Calculated properties

With r²SCAN+rVV10, we obtain for hexagonal Cs2Te2 [P63/mmc] a cell volume V of 400.1 Å³ and a number of formula units Z of 2.

Calculations on orthorhombic TaNbIr [Fmmm] with hybrid DFT (HSE06) yield a cell volume V of 414.4 Å³ and a number of formula units Z of 8.

With hybrid DFT (HSE06), we obtain for orthorhombic PdPt3Cu2Al2 [Fmm2] a cell volume V of 439.8 Å³ and a number of atoms in the cell of 32.

Calculations on trigonal Ta2Ti3VC3 [P3m1] with DFT (r2SCAN) yield a cell volume V of 116.8 Å³ and a number of atoms in the cell of 9.

With DFT (r2SCAN), we obtain for tetragonal Ti10HgPbSb4 [I422] a cell volume V of 600.6 Å³, a number of atoms in the cell of 32 and a volume per atom of 18.77 Å³.

Calculations on monoclinic TiZr3S2Se6 [Pm] with PBE+D3(BJ) yield a cell volume V of 274.2 Å³, a number of formula units Z of 1 and a volume per atom of 22.85 Å³.

With SOGGA, we obtain for LaYAuZn [F-43m] a cell volume V of 379.3 Å³ and a number of formula units Z of 4.

With DFT (PBEsol), we obtain for Zr2CO [R-3m] a cell volume V (hexagonal axes) of 147.9 Å³, a number of formula units Z of 3 and a volume per atom of 12.33 Å³.